First-principles data

Mn2RuPtSb2 (space group Pmn2_1) by MACE-MPA-0 (machine-learned potential) -> cell volume V 214.7 Å³, number of atoms in the cell 12
Hf2SeS (space group P-3m1) by r²SCAN -> cell volume V 288.8 Å³, number of formula units Z 4
RbNa2YI6 (space group C2) by r2SCAN+rVV10 -> cell volume V (Z = 2) 815.0 Å³
GaSc4N5 (space group R-3m) by GGA-PBE -> cell volume V (hexagonal axes) 333.8 Å³, number of formula units Z 3
Ta3VO10 (space group Pm) by PET-MAD-S 1.6 (machine-learned potential) -> cell volume V (Z = 1) 187.0 Å³
CdSiSb2 (space group P4/mmm) by GGA-PBEsol -> cell volume V 90.77 Å³, number of formula units Z 1
TaSiGe (space group P3_112) by mBEEF -> cell volume V 133.4 Å³, number of formula units Z 3, volume per atom 14.83 Å³
La2AuGa7 (space group P-4m2) by r²SCAN -> cell volume V (Z = 1) 203.5 Å³
Y3N2Te (space group P63/mmc) by r²SCAN -> cell volume V (12 atoms) 224.4 Å³
In2GaAlSeS5 (space group P1) by GGA-PBE -> cell volume V 210.0 Å³, number of formula units Z 1, volume per atom 21.00 Å³
Ni2SiO4 spinel by r²SCAN -> cell volume V (56 atoms) 520.2 Å³, volume per atom 9.290 Å³
MgCd2ZnSb4 (space group Pc) by r²SCAN -> cell volume V (16 atoms) 446.6 Å³, volume per atom 27.91 Å³